First-principles data

Calculations on tetragonal CoCuRbTe2 [#119] with MS-PBEl (remark: another spin order may be lower) yield a total spin moment of 2.72 μB per formula unit.

Calculations on tetragonal Ni2MoHfGe4 [#99] with HSE06 hybrid DFT (remark: another spin order may be lower) yield a magnetic moment of 1.34 μB/formula unit.

Calculations on hexagonal AlHfSc [#194] with DFT (PBE) yield a total magnetic moment per formula unit of 0.00 μB.

Calculations on tetragonal CuPd8Nb2Gd [#139] with PBE+U yield a magnetic moment of 0.00 μB/formula unit.

Calculations on triclinic TiSc14GdO24 [#1] with r2SCAN meta-GGA (remark: the magnetic order is undecided) yield a magnetic moment of 6.0 μB per formula unit.

With r2SCAN meta-GGA, we obtain for orthorhombic GaZr3O [#63] a net moment per formula unit of 0.00 μB.

Calculations on trigonal LuLiO2 [#156] with PBE0 yield a net moment of 0.00 μB per formula unit.

Calculations on rhombohedral FeBi2ScO6 [#146] with WC (remark: another spin order may be lower) yield a magnetic moment of 4.99 μB per formula unit.

Calculations on tetragonal ZrHf4N5 [#87] with DFT (PBEsol) yield a magnetic moment of 0.00 μB/formula unit.

With r2SCAN meta-GGA, we obtain for cubic CuPt6IrSi4 [#215] a total magnetic moment of 0.00 μB/formula unit.

With DFT (PBEsol), we obtain for hexagonal IrThP [#187] a magnetic moment of 0.00 μB per formula unit.

With HSEsol, we obtain for cubic ZnLiP [#216] a net magnetic moment of 0.00 μB per formula unit.

Calculations on tetragonal AlInBaTe4 [#125] with r2SCAN meta-GGA yield a net magnetic moment per formula unit of 0.00 μB.

With WC, we obtain for orthorhombic FeMoB2 [#26] (remark: another spin order may be lower) a total spin moment of 1.40 μB per formula unit.

With r2SCANh, we obtain for tetragonal CuAg2SbS4 [#121] a magnetic moment per formula unit of 0.00 μB.

With r2SCANh, we obtain for tetragonal Sn5CuIr4WSc4Li5 [#82] a magnetic moment of 0.00 μB/formula unit.

With r2SCAN meta-GGA, we obtain for Ag2FeSnSeS3 [Pmn21] (remark: not the ground state) a net moment of 4.00 μB/formula unit.

With r2SCAN meta-GGA, we obtain for hexagonal Al9Cr3Si [#194] a total magnetic moment per formula unit of 1.09 μB.

With vdW-DF-cx, we obtain for monoclinic Hg3SeS2 [#5] a total magnetic moment of 0.00 μB per formula unit.

With MS-PBEl, we obtain for tetragonal In5CuCo4 [#123] (remark: another spin order may be lower) a total magnetic moment of 3.38 μB/formula unit.

With r2SCANh, we obtain for monoclinic Mo12ZrZn11O48 [#5] a magnetic moment of 2.00 μB/formula unit.

Calculations on orthorhombic Al2PtCo2Ti [#38] with DFT (PBEsol) (remark: another spin order may be lower) yield a magnetic moment of 0.80 μB/formula unit.

With HSE06 hybrid DFT, we obtain for Pd4MnNi4 [I4/mmm] (remark: another spin order may be lower) a total spin moment of 8.59 μB per formula unit.

Calculations on tetragonal CuNaSe [#129] with HSEsol yield a net magnetic moment per formula unit of 0.00 μB.